Sc on Sr's site in SrSc2O4 [Pnma] was studied in r2SCAN with HSE06 band edges (remark: further charges may be stable), where its unpaired electron number in the q = +1 state equals 0.00 and its unpaired electron number in the q = 0 state equals 1.

a cesium yttrium pyrophosphate(010) slab [P2$_1$/c] (O-terminated, with O beneath, from the bulk band edges) was studied in r2SCAN, where its E<sub>vac</sub> − E<sub>CBM</sub> equals 0.1 eV.

Within r2SCAN, BaTl<sub>4</sub> [C2/m, #12] is found to have a C<sub>abs</sub>/V of a small sphere in water (400–700 nm) of 14 μm²/μm³ and a C<sub>abs</sub>/V of a small sphere in water (700–1350 nm) of 4.1 μm²/μm³.

Within r2SCAN with HSE06 band edges, a substitutional aluminum impurity at the zinc site (Al<sub>Zn</sub>) in BaZn(CO<sub>3</sub>)F<sub>2</sub> [P6<sub>3</sub>/m, #176] is found to have a luminescence band width at room temperature for capture of a hole by the defect with charge 0 of 1.19 eV.

K<sub>2</sub>PbBr<sub>4</sub> [C2/m, #12] was studied in HSE06, where its formation energy from the elements equals -1.5 eV/atom.

Within r2SCAN, GaMo<sub>4</sub>Se<sub>4</sub>S<sub>4</sub> [F-43m, #216] is found to have a main component V<sub>zz</sub> of the EFG tensor at Ga of 0.57 ×10²¹ V/m², a Ga quadrupolar asymmetry parameter η<sub>Q</sub> of 0.28, an absolute value of the nuclear quadrupole coupling constant of gallium of 2.34 MHz, a highest nuclear quadrupole resonance frequency of gallium of 1.18 MHz, a main component V<sub>zz</sub> of the EFG tensor at Mo of -2.87 ×10²¹ V/m² and a Mo quadrupolar asymmetry parameter η<sub>Q</sub> of 0.50.

Ti5NiGa4 [P4/mmm] was studied in r2SCAN+rVV10, where its electronic DOS in a window of about ±0.2 eV centered on the Fermi energy equals 0.737 states/eV per atom.

Within r2SCAN, V<sub>8</sub>MoCr<sub>2</sub> (101) [C2/m, #12] is found to have a work function of 3.7 eV.

Within HSE06, LiCdMoF<sub>6</sub> [P-31c, #163] is found to have a calculated E<sub>g</sub> of 3.4 eV.

Within r2SCAN, GaF<sub>3</sub> [Cmcm, #63] is found to have an rms atomic displacement of gallium per Cartesian direction at 298 K of 0.072 Å and an rms atomic displacement of fluorine per Cartesian direction at 298 K of 0.103 Å.

Within optPBE-vdW, SrCoPdO<sub>6</sub> [P-31m, #162] (ε_[0001] = +2%, uniaxial) (remark: doubtful: a missing or small moment may come from starting with too little spin, or none) is found to have a total magnetic moment per atom of 0.2 Bohr magnetons per atom.

Ag2F6Ru [P42/mnm, no. 136] was studied in r2SCAN, where its magnetic moment on the ruthenium atom equals 1.16 μ_B.

Free holes in tetragonal CsAuI<sub>3</sub> perovskite [I4/mmm, #139] was studied in r2SCAN with spin–orbit coupling (remark: The undoped crystal's own electrons and holes change the coefficient by 10 μV/K or more up to 10¹⁹ per cm³ at 600 K and up to 10¹⁹ at 900 K, and the second set's often at heavier doping and lower temperature too. Those values, of which some even have their sign reversed, hang on the gap, and on giving electrons and holes the same relaxation time. r2SCAN usually makes a gap too narrow. HSE06 gives these bands a gap of 0.73 eV), where its (PF/τ)_max (300 K) equals 18 ×10¹⁰ W/(m K² s), its (PF/τ)_max (600 K) equals 33 ×10¹⁰ W/(m K² s) and its (PF/τ)_max (900 K) equals 42 ×10¹⁰ W/(m K² s).

Within r2SCAN, MnFeSn4 [P4/nbm] is found to have a B<sub>0</sub> of 65 GPa.

GaB<sub>4</sub>As<sub>3</sub>PSb [P1, #1] (ε_[100] = -2.4%, uniaxial) was studied in r2SCAN (remark: without LO-TO splitting), where its ω<sub>max</sub>(Γ) equals 703 1/cm.

Within PET-OMat-S (machine-learned potential), a substitutional indium impurity at the cadmium site (In<sub>Cd</sub>) in Rb<sub>2</sub>CaCdF<sub>6</sub> [Fm-3m, #225] (1 out of 4) is found to have a substitution energy of 0.0 eV.

Within r2SCAN+rVV10, CsAgO (110) [I4/mmm, #139] (2 Cs termination above AgO<sub>2</sub>, from the bulk band edges) is found to have an E<sub>vac</sub> − E<sub>CBM</sub> of 1.2 eV.

Within r2SCAN, RbAgHfF<sub>6</sub> [P-31c, #163] is found to have a 2p orbital population per F atom (occupied states) of 5.6 and a centroid of the occupied F 2p PDOS (E<sub>VBM</sub> = 0) of -3.61 eV.

Sc<sub>3</sub>Au<sub>2</sub>Zn<sub>4</sub> [C2/m, #12] was studied in r2SCAN, where its density of states at the Fermi energy including spin-orbit interaction equals 0.48 per eV per atom.

A random substitutional alloy of ZrGe<sub>0.5</sub>Si<sub>1.5</sub> [Cmcm, #63] was studied in r2SCAN, where its ΔH<sub>mix</sub> equals 8.3 meV/atom, its interaction parameter Ω equals 0.066 eV per shared site, its volumetric mass density equals 5.49 g/cm³ and its volume expansion relative to Vegard's rule equals 0.0 %.

Within PBEsol, PbSnTe<sub>2</sub> [P4/mmm, #123] is found to have an atomic volume of 32 Å3/atom.

Within r2SCAN, neutral antisite platinum on the tellurium sublattice (Pt<sub>Te</sub>) (site 1 of 2) in ordered PtSe<sub>1.6</sub>Te<sub>0.4</sub> [P3m1, #156] (supercell size: 45 atoms, reference: pure elements) (remark: doubtful: it includes the strain energy of another functional's geometry) is found to have an E<sub>form</sub> of 0.7 eV.

hexagonal NbN (10-10) deposited on tetragonal CuBSe<sub>2</sub> (110) was studied in r2SCAN+rVV10, where its closest atomic contact across the interface equals 1.43 Å and its interface dipole potential equals 0.50 eV.

A random substitutional alloy of Lu<sub>0.25</sub>Bi<sub>0.75</sub>VO<sub>4</sub> [I4<sub>1</sub>/amd, #141] was studied in r2SCAN, where its atomic volume equals 14 Å3/atom.

Within r2SCAN, NaY<sub>3</sub>SiS<sub>7</sub> [P6<sub>3</sub>, #173] is found to have an rms atomic displacement of sodium per Cartesian direction at 0 K of 0.058 Å, an rms atomic displacement of yttrium per Cartesian direction at 0 K of 0.041 Å, an rms atomic displacement of silicon per Cartesian direction at 0 K of 0.047 Å and an rms atomic displacement of sulfur per Cartesian direction at 0 K of 0.051 Å.

Within evGW@r2SCAN, HgF<sub>2</sub> [Pnma, #62] is found to have a calculated E<sub>g</sub> of 3.4 eV.

Within MACE-MPA-0 (machine-learned potential), In<sub>3</sub>Al<sub>3</sub>P<sub>5</sub>Sb [P3m1, #156] (under biaxial strain of -1.5% in the (10-10) plane) is found to have an atomic volume of 24 Å3/atom.

Lu(SeO3)F [P-1] was studied in HSE06, where its calculated minimum direct band gap equals 5.75 eV.

Within HSE06, Sr3U2PuN6 [C2/m] is found to have a calculated E<sub>g</sub> of 0.0 eV.

Within r2SCAN, La<sub>12</sub>Fe<sub>6</sub>Sb [Im-3, #204] is found to have a main component V<sub>zz</sub> of the EFG tensor at Sb of 1.79 ×10²¹ V/m², a Sb quadrupolar asymmetry parameter η<sub>Q</sub> of 0.73, an absolute value of the nuclear quadrupole coupling constant of antimony of 23.6 MHz and a highest nuclear quadrupole resonance frequency of antimony of 6.52 MHz.

the Sr<sub>0.5</sub>Pb<sub>0.5</sub>TiO<sub>3</sub>/PbTiO<sub>3</sub> heterojunction, pseudomorphic on Sr<sub>0.5</sub>Pb<sub>0.5</sub>TiO<sub>3</sub>(001) was studied in a dielectric-dependent hybrid with spin–orbit coupling (remark: this method failed a lab check: barrier for electrons), where its CBO (second layer relative to the first layer) equals -0.0876 eV.

Electrons in KP3Zn4 [R-3m, no. 166] was studied in HSE06 with spin–orbit coupling, where its (PF/τ)_max (300 K) equals 33 ×10¹⁰ W/(m K² s), its (PF/τ)_max (600 K) equals 65 ×10¹⁰ W/(m K² s) and its (PF/τ)_max (900 K) equals 92 ×10¹⁰ W/(m K² s).